{"compound": "Nb2HSe4", "space_group": "Pmma", "system": "(100) surface", "method": "r²SCAN", "E_vac − E_F [eV]": 5.6}